First-principles data

* intermetallic Ni₂CuIn (Fm3̄m, #225): PET-OMat-S (machine-learned potential) unit cell volume 213.3 Å³, number of atoms in the cell 16, volume per atom 13.33 Å³
* intermetallic La₂Cu₅PdNi₄ (Cmmm, #65): r²SCAN volume of the conventional unit cell 360.7 Å³, number of atoms in the cell 24, volume per atom 15.03 Å³
* IrSi₃P₃ (P1, #1): r2SCAN+rVV10 volume of the conventional unit cell (Z = 1) 116.1 Å³
* intermetallic MgScPtRh (F4̄3m, #216): PBEsol volume of the unit cell (Z = 4) 251.8 Å³, volume per atom 15.74 Å³
* SnSiGe₄N₈ (Pm, #6): r²SCAN unit cell volume 176.3 Å³, number of formula units Z 1
* hafnium titanium oxide (Hf₂Ti₂O) (P4/mmm, #123): PBEsol volume of the conventional unit cell 78.15 Å³, number of atoms in the cell 5, volume per atom 15.63 Å³
* intermetallic Li₄BaBi₂ (C2/m, #12): PBEsol cell volume V (14 atoms) 353.1 Å³
* rubidium cerium plutonium selenide (Rb₂CePuSe₄) (P2/m, #10): r2SCAN+rVV10 unit cell volume (Z = 1) 258.6 Å³, volume per atom 32.32 Å³
* rubidium indium tin selenide (RbInSn₂Se₆) (P6₃/mcm, #193): r2SCAN+rVV10 volume of the conventional unit cell (20 atoms) 648.0 Å³, volume per atom 32.40 Å³
* intermetallic Ru₅Rh (Cm, #8): r²SCAN unit cell volume (Z = 2) 162.2 Å³, volume per atom 13.52 Å³
* PtTe3 (C2/m): r2SCAN+rVV10 volume of the conventional unit cell (Z = 2) 209.5 Å³
* intermetallic VNi₂Pb (P2₁/m, #11): r²SCAN volume of the unit cell (8 atoms) 118.9 Å³
* InAlSe2 (Cc): PBEsol conventional cell volume (16 atoms) 412.5 Å³, volume per atom 25.78 Å³
* lithium tungsten molybdenum nitride (Li₁₂WMoN₈) (P4̄m2, #115): PBEsol unit cell volume 214.2 Å³, number of formula units Z 1, volume per atom 9.737 Å³
* ordered Zr₀.₅Ti₀.₅PtSi (R3m, #160): PBEsol cell volume (hexagonal axes, 18 atoms) 317.6 Å³
* intermetallic Ag₃Zn₃Sn₂ (Pmm2, #25): PET-OMat-S (machine-learned potential) volume of the conventional unit cell (8 atoms) 156.4 Å³
* Zr₂GeO₆ (P4₂/nmc, #137): r²SCAN unit-cell volume (Z = 2) 221.0 Å³
* Ba₈AgZn₇C₈O₂₄F₁₆ (P6̄, #174): r²SCAN unit cell volume 807.0 Å³, number of formula units Z 1
* ordered ScSe₀.₅Te₀.₅ (R3̄m, #166): PBEsol unit-cell volume (hexagonal axes) 263.6 Å³, number of atoms in the cell 12
* Sc2InSe (P63/mmc): SG4 cell volume V 174.4 Å³, number of atoms in the cell 8
* Cu2ZnSiTe4 (I-4): r2SCAN+rVV10 conventional cell volume (Z = 2) 418.7 Å³
* TaLuLaAsO₈ (Cm, #8): revPBE unit-cell volume (24 atoms) 314.7 Å³
* Zn6S5Te (Cm): r2SCAN+D4 unit cell volume 497.0 Å³, number of atoms in the cell 24
* scandium iridium boride (ScIrB₂) (Pnma, #62): r²SCAN unit cell volume 181.4 Å³, number of atoms in the cell 16, volume per atom 11.34 Å³
* scandium gallium oxide (ScGaO₃) (R32, #155): PBE unit-cell volume (hexagonal axes) 331.8 Å³, number of formula units Z 6
* Mg₂Hg₂S₃Te (Cm, #8): r²SCAN unit cell volume 427.0 Å³, number of formula units Z 2, volume per atom 26.69 Å³
* magnesium scandium tin oxide (MgSc₂SnO₆) (P6̄m2, #187): PBEsol cell volume (Z = 1) 119.5 Å³
* CuSrO₂Br (Cmcm, #63): r2SCAN+rVV10 unit cell volume 376.2 Å³, number of atoms in the cell 20, volume per atom 18.81 Å³
* ScMn2 (Cmcm): r²SCAN unit cell volume (Z = 8) 401.5 Å³, volume per atom 16.73 Å³
* V₅O₂₀P₃ (P4̄, #81): HSE06 volume of the unit cell (Z = 1) 369.3 Å³
* intermetallic Sc₄HfTaCo₆ (I4/mmm, #139): r²SCAN unit cell volume (24 atoms) 370.6 Å³
* hafnium manganese cobalt hydride (HfMnCo₂H) (P4₂/mmc, #131): r²SCAN cell volume V 118.0 Å³, number of formula units Z 2